Simulation summary

At the r²SCAN+rVV10 level, Na4BaBr6 in Cmcm shows an average Bader volume of Na of 9.5 Å3, an average Bader volume of Ba of 27.1 Å3 and an average Bader volume of Br of 41.1 Å3.